| formula | symmetry | system | theory | remark | result |
|---|---|---|---|---|---|
| Tm15S22 | C2/m | - | DFT (r2SCAN) | - | Drude plasma frequency 1.25 eV; Fermi velocity vF (rms) 4.77 ×10⁵ m/s; λ × ρ0 155 ×10⁻¹⁶ Ω m²; minimum plasma energy ħω_p 0.34 eV; maximum plasma energy ħω_p 1.97 eV; best-axis ρλ 66.7 ×10⁻¹⁶ Ω m² |
| Sc4C2SbTe | P-6m2 | - | DFT (r2SCAN) | - | principal EFG component Vzz at the Te site 3.12 ×10²¹ V/m²; asymmetry parameter of the electric field gradient at Te 0.00 |
| Sr₂NiRhO₆ | I4/m, #87 | - | r2SCAN+U | - | distance to the convex hull 0.0 meV per atom; density 5.99 g/cm3 |
| LaCu2GaAl | I-4m2 | - | DFT (r2SCAN) | - | bare intraband plasma frequency ħω_p 5.25 eV; lowest principal unscreened plasma frequency 4.15 eV; lowest plasmon energy ħω_pl 13.26 eV; plasmonic figure of merit −ε′/ε″ at 633 nm 0.24; total solar absorptance of an opaque surface 38 %; luminous transmittance of a 10 nm thick film 30 % |
| ZnAlBS₄ | I4̄, #82 | T = 300 K | DFT (r2SCAN) | - | phonon frequency below which 50% of the heat is carried 48 cm^-1; phonon frequency below which 90% of the heat is carried 93 cm^-1 |
| Ba₃Mg₂As₄ | C2/m, #12 | P = 1.5 GPa | DFT (r2SCAN) | - | lowest optical-branch frequency at the BZ center (negative for an imaginary mode) 58.31 cm^-1 |
| Zn₂Cd₃S₃Se₂ | R3m, #160 | - | DFT (PBEsol) | without LO-TO splitting | highest Γ-point phonon frequency 317 cm^-1 |
| AgAl | P4/mmm, #123 | - | DFT (r2SCAN) | - | cell parameter a 2.879 Å; unit-cell parameter c 3.974 Å; density 6.796 g/cm3; average distance from each atom to its closest neighbor 2.845 Å |